Computed values

With r2SCAN, we obtain for Heusler ScPd2Sn a bare Drude plasma energy of 4.53 eV, a lowest plasmon energy ħω_pl of 13.00 eV, a plasmonic figure of merit −ε′/ε″ at 633 nm of 0.45, a solar absorptance α_s (opaque) of 47 %, a visible light transmission (VLT) through a 10 nm film of 42 % and an average interband dielectric loss factor ε″ over the 800–2500 nm band of 23.
With r2SCAN, we obtain for ZrBeCd [Cmcm] a bare Drude plasma energy of 3.36 eV, a lowest bare plasma energy over all polarisations of 1.95 eV, a lowest plasmon energy ħω_pl of 14.21 eV, a solar absorptance α_s (opaque) of 40 %, a visible light transmission (VLT) through a 10 nm film of 13 % and a hyperbolic bandwidth of 0.00 eV.